At the r²SCAN level, BaSrGa2Ge2 [P-3m1, no. 164] (remark: metallic, and in good metals electrons carry most of the heat) shows a K/G of 1.22, a compressional wave velocity of 4.34 km/s, a transverse sound velocity of 2.72 km/s, a vm of 3.00 km/s, a ΘD of 300 K and a minimum phonon thermal conductivity of 0.61 W/m·K.